First-principles data

When MgAl2Se4 [R-3m] is calculated with HSE06+D3, the calculated energy gap is 2.2 eV.

When Cu3TaTe3Se [R3m] (at 600 K) is calculated with r2SCAN+rVV10, the lattice thermal conductivity along the a axis within a single 100 nm grain is 1.5 W/(m K), the lattice thermal conductivity along the b axis within a single 100 nm grain is 1.5 W/(m K) and the lattice thermal conductivity along the c axis within a single 100 nm grain is 1.4 W/(m K).

We ran DFT-r2SCAN on a (100) slab of MgAlON [Pca2_1] (top layer MgAlN, then O, from the bulk band edges) and found that its VBM depth below vacuum is 5.4 eV.

When SbAsSe3 [P2_1/m] is calculated with r2SCAN+rVV10, the E_f is -0.1 eV atom⁻¹.

When interstitial Cr in diamond-cubic Ge [Fd-3m] (in the growth that favours it most) is calculated with r2SCAN with HSE06 band edges (remark: further charges may be stable), the midgap formation energy is 2.18 eV.

When ZrTa3V8 [P3m1] is calculated with DFT-r2SCAN, the E_f is -0.1 eV atom⁻¹.

When a (110) slab of Ca2V3O8 [C2/m] (top layer O, then O and CaV, from the bulk band edges) is calculated with r2SCAN+U, the surface electron affinity (EA) is 3.9 eV.

When C28H24CoN4O10 [P-1] is calculated with r2SCAN+rVV10, the distance to the convex hull is 295 meV atom⁻¹, the energy of cohesion is 5.08 eV atom⁻¹ and the mass per unit volume is 1.71 g/cm³.

When Sr16Mn8O29 [P1] is calculated with DFT-HSE06, the calculated energy gap is 2.7 eV.

When LaAl12 [I4/mmm] is calculated with DFT-r2SCAN (remark: metallic, and in good metals electrons carry most of the heat), the bulk modulus divided by modulus of rigidity is 2.35, the longitudinal wave speed cL is 6.26 km s⁻¹, the transverse speed of sound is 3.26 km s⁻¹, the average elastic wave velocity vm is 3.65 km s⁻¹, the θD is 417 K and the minimum phonon thermal conductivity is 1.0 W/(m K).

When C4H10N4S2 [P21/c] is calculated with DSH, the calculated energy gap is 6.3 eV.

We ran r2SCAN+rVV10 on In2SiF6 [Fmmm] and found that its in-plane electron effective mass is 0.79 m0, its electron effective mass mn* (density of states) is 1.2 m0, its effective DOS Nc (T = 300 K) is 3.4e+19 cm^-3, its energy separation to the next conduction band is 0.35 eV, its effective mass of holes is 0.84 m0 and its in-plane hole effective mass m*h,∥ is 1.3 m0.

When conduction electrons in SnSiP3 [Pnma] is calculated with HSE06+SOC, the Seebeck coefficient S at T = 600 K and doping concentration 1e+18 cm⁻³ is 0 μV/K, the Seebeck coefficient S at T = 600 K and doping concentration 1e+19 cm⁻³ is 0 μV/K, the Seebeck coefficient S at T = 600 K and doping concentration 1e+20 cm⁻³ is 0 μV/K and the Seebeck coefficient S at T = 600 K and doping concentration 1e+21 cm⁻³ is 2 μV/K.

We ran DFT-HSE06 on Li hopping between interstitial positions in aluminium arsenide (zinc-blende, 1+ charge state) and found that its migration energy for three-dimensional diffusion is 0.67 eV.

We ran r2SCAN+rVV10 on the fcc Co (100)/B (01-12) interface, lattice match 2 and found that its minimum atom–atom distance between film and substrate is 1.89 Å and its interface dipole potential is -0.106 eV.

We ran DFT-HSE06 on KZnPuO5 [C2/c] and found that its calculated energy gap is 2.8 eV.

We ran DFT-PBEsol on ferberite (FeWO4) [P2/c] and found that its real part of the complex refractive index at 193 nm is 1.758. Measurements on FeWO4 (P2/c) find a refractive index of 2.4 (ferberite, at 671 nm).

When BeZn2 [I4/mmm] is calculated with DFT-PBEsol, the volume per atom is 12 Å³ per atom.

When C10H10Cl2N2S2Zn [C2/c] is calculated with r2SCAN+rVV10, the per-atom electron population of the occupied C(2p) states is 2.7, the C 2p-band center vs. VBM (occupied states) is -5.39 eV, the per-atom electron population of the occupied S(3p) states is 4.5, the S 3p-band center vs. VBM (occupied states) is -1.94 eV, the per-atom electron population of the occupied Cl(3p) states is 5.7 and the Cl 3p-band center vs. VBM (occupied states) is -1.91 eV.

When Ag6TaF12 [R-3] is calculated with DFT-r2SCAN, the bulk modulus B is 44 GPa.

We ran r2SCAN+rVV10 on RbKPbS2 [C2/m] and found that its electric field gradient (EFG) Vzz at rubidium nuclei is -6.64 ×10²¹ V/m², its rubidium electric field gradient (EFG) asymmetry parameter is 0.18, its magnitude of e²qQ/h at the Rb site is 21.4 MHz, its Rb NQR frequency ν_NQR (highest line) is 10.8 MHz, its electric field gradient (EFG) Vzz at potassium nuclei is -1.24 ×10²¹ V/m² and its potassium electric field gradient (EFG) asymmetry parameter is 0.20.

When paired As-on-In and In-on-As antisites in ordered InAs0.875P0.125 [F-43m] (charge: 0) is calculated with r2SCAN+rVV10, the formation energy of a close antisite pair is 2.72 eV.

We ran DFT-r2SCAN on a tin divacancy (V_Sn–V_Sn) in alpha-tin(II) oxide [P4/nmm] (remark: v_Sn–v_Sn(-4) may not be converged) and found that its binding energy Eb ((V_Sn-V_Sn)^{-4} from V_Sn^{-2} + V_Sn^{-2}, energy released on pairing) is -0.47 eV.

When KMgNiCl6 [C2] is calculated with r2SCAN+U+rVV10, the electron effective mass mn* (density of states) is 12 m0, the effective DOS Nc (T = 300 K) is 1e+21 cm^-3, the E(next same-spin CB) − E(lowest CB) is 1.79 eV, the effective mass of holes is 18 m0, the density of states effective mass of holes is 15 m0 and the valence-band effective DOS at room temperature is 1.4e+21 cm^-3.